DFT results

Crystal, Space group, Functional, Remark, Result, lab value
rhombohedral MoTeSe, "R3m, no. 160", r2SCAN+rVV10, -, dE_g/dP -83.1 meV/GPa; calculated volumetric deformation potential of the energy gap 3.04 eV; calculated volume deformation potential of the minimum direct band gap -0.86 eV; bulk modulus of elasticity 36.5 GPa, -
triclinic C24H42As2Cl2Pt, "P-1, no. 2", r2SCAN+rVV10, -, dE_g/dP 59.0 meV/GPa; calculated volumetric deformation potential of the energy gap -0.65 eV; calculated volume deformation potential of the minimum direct band gap -0.81 eV; bulk modulus of elasticity 11.1 GPa, -
orthorhombic lead bismuth niobate (PbBi2Nb2O9), "Cmc21, no. 36", DFT-r2SCAN, -, dE_g/dP -101 meV/GPa; calculated volumetric deformation potential of the energy gap 6.56 eV; bulk modulus of elasticity 64.9 GPa, -
clinopyroxene CaZnGe2O6, C2/c, DFT-r2SCAN, -, dE_g/dP 11.6 meV/GPa; calculated volumetric deformation potential of the energy gap -1.21 eV; calculated volume deformation potential of the minimum direct band gap -1.90 eV; bulk modulus of elasticity 104 GPa, -
MgGaAlSe4, I-4, r2SCAN+rVV10, -, dE_g/dP 87.2 meV/GPa; calculated volumetric deformation potential of the energy gap -3.54 eV; calculated volume deformation potential of the minimum direct band gap -3.23 eV; bulk modulus of elasticity 40.6 GPa, -
monoclinic GaCoF5, "C2/c, no. 15", r2SCAN+U, -, dE_g/dP 23.9 meV/GPa; calculated volumetric deformation potential of the energy gap -1.95 eV; calculated volume deformation potential of the minimum direct band gap -1.92 eV; fractional change in magnetic moment per fractional change in volume 0.01; bulk modulus of elasticity 81.7 GPa, -
triclinic C12H10O2, "P-1, no. 2", r2SCAN+rVV10, -, dE_g/dP -84.9 meV/GPa; calculated volumetric deformation potential of the energy gap 1.19 eV; calculated volume deformation potential of the minimum direct band gap 1.02 eV; bulk modulus of elasticity 14.0 GPa, -
orthorhombic Au2CaF8, "Pnnm, no. 58", DFT-r2SCAN, -, dE_g/dP -47.5 meV/GPa; calculated volumetric deformation potential of the energy gap 0.81 eV; calculated volume deformation potential of the minimum direct band gap 0.85 eV; bulk modulus of elasticity 17.0 GPa, -
tetragonal MnZn2MgO4, "I-42m, no. 121", r2SCAN+U, -, dE_g/dP 6.2 meV/GPa; calculated volumetric deformation potential of the energy gap -0.85 eV; calculated volume deformation potential of the minimum direct band gap -1.10 eV; fractional change in magnetic moment per fractional change in volume 0.03; bulk modulus of elasticity 136 GPa, -
aluminium arsenide (AlAs), -, DFT-r2SCAN, -, dE_g/dP -19.5 meV/GPa; calculated volumetric deformation potential of the energy gap 1.48 eV; calculated volume deformation potential of the minimum direct band gap -8.55 eV; bulk modulus of elasticity 75.9 GPa, bulk modulus 77 GPa (zincblende)
orthorhombic WErB4, "Pbam, no. 55", DFT-r2SCAN, 4f levels left out, dE_g/dP -6.0 meV/GPa; calculated volumetric deformation potential of the energy gap 1.42 eV; calculated volume deformation potential of the minimum direct band gap 0.73 eV; bulk modulus of elasticity 235 GPa, -
rhombohedral TmCsS2, "R-3m, no. 166", r2SCAN+rVV10, 4f levels left out, dE_g/dP -43.0 meV/GPa; calculated volumetric deformation potential of the energy gap 2.15 eV; calculated volume deformation potential of the minimum direct band gap 1.51 eV; bulk modulus of elasticity 50.0 GPa, -
TiO, P1, r2SCAN+U, -, dE_g/dP -10.8 meV/GPa; calculated volumetric deformation potential of the energy gap 1.60 eV; calculated volume deformation potential of the minimum direct band gap 2.17 eV; fractional change in magnetic moment per fractional change in volume 1.67; bulk modulus of elasticity 147 GPa, -
monoclinic C11H13NO, "P21, no. 4", r2SCAN+rVV10, -, dE_g/dP -113 meV/GPa; calculated volumetric deformation potential of the energy gap 1.13 eV; bulk modulus of elasticity 10.0 GPa, -
tetragonal Mn2Ca3SrO8, "P4mm, no. 99", r2SCAN+U, -, dE_g/dP 28.8 meV/GPa; calculated volumetric deformation potential of the energy gap -4.39 eV; calculated volume deformation potential of the minimum direct band gap -4.39 eV; fractional change in magnetic moment per fractional change in volume 0.40; bulk modulus of elasticity 152 GPa, -
tetragonal AlInCu2S4, "I-4, no. 82", DFT-r2SCAN, -, dE_g/dP 55.3 meV/GPa; calculated volumetric deformation potential of the energy gap -4.44 eV; calculated volume deformation potential of the minimum direct band gap -4.44 eV; bulk modulus of elasticity 80.3 GPa, -